Computed values

## CuZn2As2O8 (space group P-1)
LDA+U results
remark: other calculations of this phase find no net moment
magnetic moment per formula unit: 1.00 μB